Simulation summary

r2SCAN+rVV10 predicts that monoclinic SnHgAg2Te2Se2 (C2) has a unit cell volume of 482.6 Å³ and a number of formula units Z of 2.

r²SCAN gives YAP (yttrium orthoaluminate) a volume of the conventional unit cell (Z = 4) of 203.3 Å³.

optB86b-vdW predicts that hexagonal SnNi2Sb (P-6m2) has a cell volume (Z = 1) of 68.66 Å³ and a volume per atom of 17.17 Å³.

r²SCAN predicts that ZnGaAlSe4 (I-4) has a unit cell volume (14 atoms) of 338.5 Å³ and a volume per atom of 24.18 Å³.

HSE06+D3 gives cubic barium zinc tungstate (Fm-3m) a cell volume V of 520.4 Å³, a number of formula units Z of 4 and a volume per atom of 13.01 Å³.

rVV10+U predicts that CdZnS2 (P-4m2) has a volume of the conventional unit cell of 91.43 Å³ and a number of atoms in the cell of 4.

r2SCAN+D3(BJ) predicts that H2InI5 (P1) has a unit cell volume of 290.3 Å³ and a number of formula units Z of 1.

PBEsol gives trigonal KCsPH (P3m1) a unit cell volume (4 atoms) of 121.2 Å³.

PBEsol predicts that Ti4CrN4 (I4/m) has a cell volume V (Z = 2) of 176.6 Å³.

PBEsol gives hexagonal mercuric sulfide (P63mc) a unit cell volume of 408.5 Å³ and a number of atoms in the cell of 16.

PBEsol gives orthorhombic CoMnGe (Pnma) a cell volume of 148.3 Å³ and a number of atoms in the cell of 12.

r²SCAN gives orthorhombic AlCoGe (Pnma) a cell volume V (12 atoms) of 170.5 Å³.